r2SCAN+rVV10 with HSE06 band edges run on Ni2Si (001)/rhombohedral GeTe (11-20) contact (remark: this method failed a lab check: a barrier's change between two metals on one substrate) finished: n-type barrier height = 0.75 eV
r2SCAN with HSE06 band edges run on NiGa/InAlP2 (110) (remark: this method failed a lab check: a barrier's change between two contacts on one III–V crystal; this method failed a lab check: a barrier's change between two nitrides or other such compounds on Si or Ge) finished: n-type barrier height = 1.01 eV, p-type barrier height = 1.23 eV
r2SCAN with HSE06 band edges run on ScGa/Si (110) (remark: this method failed its lab check) finished: n-type barrier height = 0.37 eV, p-type barrier height = 0.75 eV
r2SCAN with HSE06 band edges run on MoIr3/3C-SiC (110) (remark: this method failed its lab check) finished: n-type barrier height = 0.63 eV, p-type barrier height = 1.59 eV